Within MACE-MPA-0 (machine-learned potential), Ba$_{2}$NbMoO$_{6}$ (Fm$\bar{3}$m) (remark: not the ground state) is found to have a unit-cell volume of 582.2 Å³ and a number of formula units Z of 4. Within r2SCAN+U, MgNiCo2O6 (P-1) is found to have a unit-cell volume (10 atoms) of 101.4 Å³ and a volume per atom of 10.14 Å³. Ca$_{2}$PtH$_{4}$ (I4/mmm) was studied in DFT-HSE06, where its unit-cell volume (14 atoms) equals 172.9 Å³. Within r2SCAN+rVV10, AsSe$_{2}$ (C2) is found to have a unit-cell volume of 635.5 Å³, a number of atoms in the cell of 24 and a volume per atom of 26.48 Å³.